BaB2Se6 (Cmce, no. 64) by r²SCAN+rVV10 -> heat of formation -0.69 eV atom⁻¹
TiH3 (Pm-3n, no. 223) by r2SCAN -> heat of formation -0.23 eV atom⁻¹